First-principles data

r2SCAN meta-GGA gives Zr₆VTe₂ in P6̄2m a total DOS at the Fermi energy calculated with SOC of 0.45 per eV per atom.

r2SCAN meta-GGA predicts that ThRu2GeSi in I4mm has a total DOS at the Fermi energy calculated with SOC of 0.46 per eV per atom.